First-principles data

When Nb₈Ti₈LuLa₇Ba₁₂O₆₀ (P3m1) is calculated with r²SCAN, the total magnetic moment per formula unit is 0.00 μB. We ran HSE on CrRhF6 (P-31c) (remark: another spin order may be lower) and found that its total magnetic moment per formula unit is 3.00 μB. We ran HSE on CdHg₄TeSe₄ (I-4m2) and found that its total magnetic moment per formula unit is 0.00 μB. We ran WC on the Pt-Co compound PtCo₃ (Pm-3m) and found that its total magnetic moment per formula unit is 5.55 μB. When Co₈InGeAl₆ (Fmmm) is calculated with optPBE-vdW (remark: another spin order may be lower), the total magnetic moment per formula unit is 1.65 μB. When the Hf-Zr-Tc compound HfZrTc₂ (Fm-3m) is calculated with r2SCAN+rVV10, the total magnetic moment per formula unit is 0.00 μB. We ran r2SCAN+rVV10 on the Ca-Hg-Sn compound CaHgSn (R3m) and found that its total magnetic moment per formula unit is 0.00 μB. We ran DFT-LDA on the Cr-Ga compound Cr₇Ga (I4/mmm) and found that its total magnetic moment per formula unit is 0.00 μB. We ran TPSS on the Fe-Cu-Pt-Ni compound Fe₂CuPt₃Ni₂ (Pmmm) (remark: not the ground state) and found that its total magnetic moment per formula unit is 8.55 μB. When NaBa₅B₃O₉Te (I4/mcm) is calculated with HSE, the total magnetic moment per formula unit is 0.00 μB. When the V-Au-Cu compound VAu₆Cu (P4/mmm) is calculated with GGA-PBEsol, the total magnetic moment per formula unit is 0.00 μB. When CrB-type SrSi (Cmcm) is calculated with GGA-PBE, the total magnetic moment per formula unit is 0.00 μB. We ran r2SCAN+rVV10 on BaPd (Cmcm) and found that its total magnetic moment per formula unit is 0.00 μB. When Ca3Co4Ga2 (C2/m) is calculated with r²SCAN, the total magnetic moment per formula unit is 4.20 μB. When AgAsS₂ (Cc) is calculated with r²SCAN, the total magnetic moment per formula unit is 0.00 μB. We ran r²SCAN on magnesium chromium oxide (MgCr₂O₇) (R-3m) and found that its total magnetic moment per formula unit is 0.00 μB. We ran WC on the Ta-Fe compound TaFe₂ (Fd-3m) and found that its total magnetic moment per formula unit is 2.66 μB. We ran DFT-LDA on lithium strontium gold antimonide (LiSr₂AuSb₂) (P-6m2) and found that its total magnetic moment per formula unit is 0.00 μB. We ran vdW-DF-C09 on sodium copper manganese telluride (NaCuMnTe₂) (P3m1) (remark: other calculations of this phase find no net moment) and found that its total magnetic moment per formula unit is 5.0 μB. We ran r²SCAN on NaCs₂SbF₆ (Fm-3m) and found that its total magnetic moment per formula unit is 0.00 μB. We ran BLYP on barium lanthanum iron oxide (Ba₂LaFeO₆) (Fm-3m) (remark: not the ground state) and found that its total magnetic moment per formula unit is 3.0 μB. We ran r2SCAN+rVV10 on cesium silver phosphide (Cs₃Ag₃P₂) (R-3m) and found that its total magnetic moment per formula unit is 0.00 μB. We ran r2SCAN+U on nickel iron oxide (NiFe₂O₄) (Cm) and found that its total magnetic moment per formula unit is 0.00 μB. We ran DFT-LDA on the Cr-Pt-Pb compound CrPt₆Pb (P4/mmm) (remark: another spin order may be lower) and found that its total magnetic moment per formula unit is 2.74 μB.